Calculated properties

Task: estimate the PBE result for hexagonal CdSb (#194).
Answer: volume of the unit cell (Z = 2) 111.8 Å³

Task: estimate the PBEsol result for tetragonal MgGa₂PbN₄ (#121).
Answer: unit cell volume (16 atoms) 209.2 Å³ and volume per atom 13.08 Å³

Q: What does r2SCAN+D3(BJ) give for rhombohedral BiInTe₃ (#160)?
A: The volume of the unit cell (hexagonal axes, Z = 3) is 497.8 Å³ and the volume per atom is 33.18 Å³.

Task: estimate the PBEsol+U result for tetragonal NaCd₂GaO₄ (#121).
Answer: volume of the conventional unit cell 232.0 Å³, number of formula units Z 2 and volume per atom 14.50 Å³

Q: What does HSE06 give for tetragonal TaRhAl₅ (#123)?
A: The volume of the conventional unit cell is 111.8 Å³ and the number of formula units Z is 1.

Q: What does r2SCAN give for trigonal MgZn₃S₃Te (#156)?
A: The cell volume is 360.4 Å³ and the number of formula units Z is 2.

Task: estimate the PBEsol result for rock-salt SrSe.
Answer: unit-cell volume (8 atoms) 238.7 Å³

Q: What does PET-MAD-S 1.6 (machine-learned potential) give for Ta5NbN6 (Cm)?
A: The unit cell volume is 275.4 Å³ and the number of formula units Z is 2.

Q: What does EAM (force field) give for rhombohedral Mg₂AuCu₃ (#166) (remark: doubtful: it relaxed to a cell whose proportions differ from the given one's by over 8%)?
A: The unit cell volume (hexagonal axes) is 290.1 Å³, the number of atoms in the cell is 18 and the volume per atom is 16.12 Å³.

Q: What does HISS give for tetragonal TiSiO₄ (#109)?
A: The unit-cell volume is 213.3 Å³ and the number of formula units Z is 4.

Q: What does r2SCAN give for orthorhombic SiC (#61)?
A: The cell volume V (16 atoms) is 172.2 Å³ and the volume per atom is 10.76 Å³.

Task: estimate the r2SCAN result for tetragonal V₂SiC (#123).
Answer: volume of the conventional unit cell (Z = 1) 46.59 Å³

Task: estimate the MACE-MPA-0 (machine-learned potential) result for tetragonal LaCu₂Ga₂ (#129).
Answer: unit cell volume 187.7 Å³ and number of formula units Z 2

Task: estimate the PBE result for tetragonal CsLaRu₄Ge₄ (#123).
Answer: volume of the conventional unit cell (10 atoms) 227.4 Å³

Task: estimate the r2SCAN result for monoclinic TiMo₈ (#12).
Answer: cell volume V (18 atoms) 281.2 Å³

Q: What does r2SCAN give for orthorhombic ZrSeS₂ (#62)?
A: The conventional cell volume (Z = 4) is 360.3 Å³ and the volume per atom is 22.52 Å³.